We ran r2SCAN meta-GGA on HfY2CaAs4 (space group P2/m) and found that its density of states at the Fermi energy including spin-orbit interaction is 0.12 per eV per atom.
We ran r2SCAN meta-GGA on SnPtGd (space group P-62m) and found that its density of states at the Fermi energy including spin-orbit interaction is 0.29 per eV per atom.
When Al2Y5Sb2 (space group Cmce) is calculated with r2SCAN+rVV10, the density of states at the Fermi energy including spin-orbit interaction is 0.39 per eV per atom.
When ScMnBa2Te5 (space group Cmc2_1) is calculated with r2SCAN+rVV10, the density of states at the Fermi energy including spin-orbit interaction is 0.27 per eV per atom.
When AgSb4 (space group P2_1/c) is calculated with r2SCAN+rVV10, the density of states at the Fermi energy including spin-orbit interaction is 0.32 per eV per atom.
When Sn4Hf5 (space group P6_3/mcm) is calculated with r2SCAN meta-GGA, the density of states at the Fermi energy including spin-orbit interaction is 0.42 per eV per atom.
When Ti2Ta4Nb (space group P-1) is calculated with r2SCAN meta-GGA, the density of states at the Fermi energy including spin-orbit interaction is 1.30 per eV per atom and the cohesive energy E_c including the spin-orbit interaction is 6.49 eV/atom.
When ReTaSi (space group P-62m) is calculated with r2SCAN meta-GGA, the density of states at the Fermi energy including spin-orbit interaction is 0.73 per eV per atom.
We ran r2SCAN meta-GGA on Ta2Nb2Tc (space group I4/mmm) and found that its density of states at the Fermi energy including spin-orbit interaction is 0.73 per eV per atom.
We ran r2SCAN+U+rVV10 on Mn3I7Br (space group P3m1) and found that its density of states at the Fermi energy including spin-orbit interaction is 0.84 per eV per atom.
We ran r2SCAN meta-GGA on CaPt4Ge12 (space group Im-3) and found that its density of states at the Fermi energy including spin-orbit interaction is 0.47 per eV per atom.
We ran r2SCAN meta-GGA on AgPt3Sr4 (space group Pmm2) and found that its density of states at the Fermi energy including spin-orbit interaction is 0.29 per eV per atom.